Computed values

When Er2MnGe3 in Fddd is calculated with DFT (PBE), the unit cell volume (Z = 16) is 1917 Å³.
When orthorhombic ZnGeN2 in Pna21 is calculated with DFT (r2SCAN), the unit cell volume is 182.2 Å³, the number of atoms in the cell is 16 and the volume per atom is 11.39 Å³.
We ran DFT (r2SCAN) on Li3DyPd8Sn4 in P4/mmm and found that its unit cell volume is 264.6 Å³, its number of atoms in the cell is 16 and its volume per atom is 16.54 Å³.
We ran DFT (r2SCAN) on SrCuBi in P6₃/mmc and found that its unit cell volume is 166.1 Å³ and its number of formula units Z is 2.
We ran DFT (PBE) on LiSr2Mg2N3 in P63/mmc and found that its unit cell volume (16 atoms) is 235.0 Å³ and its volume per atom is 14.69 Å³.
We ran PET-OMAD-S (machine-learned potential) on AuC6 in P6/mmm and found that its unit cell volume (7 atoms) is 87.44 Å³ and its volume per atom is 12.49 Å³.
When BaPdAlGa in R3m is calculated with DFT (PBEsol), the unit cell volume (hexagonal axes) is 295.8 Å³, the number of atoms in the cell is 12 and the volume per atom is 24.65 Å³.
We ran DFT (r2SCAN) on Nb₃Mo in Fm-3m and found that its unit cell volume is 276.0 Å³, its number of atoms in the cell is 16 and its volume per atom is 17.25 Å³.
When BaRh₂In in R-3m is calculated with MS-PBEl, the unit cell volume (hexagonal axes, Z = 3) is 313.5 Å³ and the volume per atom is 26.12 Å³.
When SiSSe in P2₁/c is calculated with r2SCAN+D3(BJ), the unit cell volume is 299.7 Å³ and the number of atoms in the cell is 12.
When VO2 in Pnma is calculated with DFT (PBEsol), the unit cell volume (12 atoms) is 187.1 Å³.
When Zr4In2GaN2 in P3m1 is calculated with DFT (r2SCAN), the unit cell volume (Z = 4) is 644.8 Å³.
When BaPbHf₂O₆ in P4/mmm is calculated with WC, the unit cell volume is 141.5 Å³, the number of formula units Z is 1 and the volume per atom is 14.15 Å³.
When Sn₂SbI in P3m1 is calculated with DFT (PBEsol), the unit cell volume (4 atoms) is 149.7 Å³.
When KTaNbMoSi6N12 in P-6 is calculated with DFT (r2SCAN), the unit cell volume is 268.0 Å³ and the number of atoms in the cell is 22.
We ran r2SCAN+U on Cu₂NiCl₆ in C2/m and found that its unit cell volume is 397.3 Å³ and its number of atoms in the cell is 18.
We ran DFT (PBE) on ordered CdS₀.₅Se₀.₅ in P-4m2 and found that its unit cell volume (4 atoms) is 111.7 Å³.
When ordered Ga₀.₂Al₀.₈As₀.₂Sb₀.₈ in Imm2 is calculated with DFT (r2SCAN), the unit cell volume (20 atoms) is 560.1 Å³.
We ran r2SCAN+rVV10 on HfTiSi in P4/nmm and found that its unit cell volume (6 atoms) is 101.9 Å³.
When Be₃PAs in Pmm2 is calculated with DFT (r2SCAN), the unit cell volume is 69.53 Å³ and the number of atoms in the cell is 5.
When AcTlSi in Imma is calculated with DFT (r2SCAN), the unit cell volume (12 atoms) is 338.9 Å³.
We ran DFT (r2SCAN) on Fe₅Pd₇ in C2/m and found that its unit cell volume is 335.8 Å³ and its number of atoms in the cell is 24.
We ran DFT (PBEsol) on Cs₃Ag₃As₂ in R-3m and found that its unit cell volume (hexagonal axes) is 762.4 Å³ and its number of formula units Z is 3.
We ran r2SCAN+rVV10 on LiMnSb in P4/nmm and found that its unit cell volume (12 atoms) is 258.0 Å³.